Simulation summary

Crystal  Symmetry  Method  Result
TiTeO4  Pna21  r2SCANh  computed least direct gap 3.19 eV; computed band gap with spin-orbit coupling 3.17 eV; density 5.56 g/cm³; energy above competing phases 112 meV/atom
Y3Rh2AgIn3  P-62m  r²SCAN  field gradient Vzz (Y) 4.71 ×10²¹ V/m²; field gradient's asymmetry (Y) 0.73; field gradient Vzz (Rh) 13.0 ×10²¹ V/m²; field gradient's asymmetry (Rh) 0.00; field gradient Vzz (Ag) 3.29 ×10²¹ V/m²; field gradient's asymmetry (Ag) 0.00